HSE06 + spin-orbit coupling run on ZnS0.5625Se0.125Te0.3125/AlP0.0625As0.9375 heterostructure, pseudomorphic on GaAs(110) (remark: this method failed a lab check: barrier for electrons) finished: electron barrier from the first layer into the second = 0.078 eV
HSE06 + spin-orbit coupling run on Ga0.4375Al0.5625Sb/In0.4375Al0.5625P0.4375Sb0.5625 heterostructure, pseudomorphic on GaSb(001) finished: electron barrier from the first layer into the second = -0.225 eV, hole barrier from the first layer into the second = 0.308 eV, calculated first layer's gap = 1.232 eV, calculated second layer's gap = 1.315 eV
HSE06 + spin-orbit coupling run on Cd0.4375Zn0.5625Se/Mg0.4375Cd0.5625S heterostructure, pseudomorphic on Zn0.75Cd0.25Se(001) finished: electron barrier from the first layer into the second = 0.196 eV, hole barrier from the first layer into the second = 1.01 eV, calculated first layer's gap = 1.79 eV, calculated second layer's gap = 2.99 eV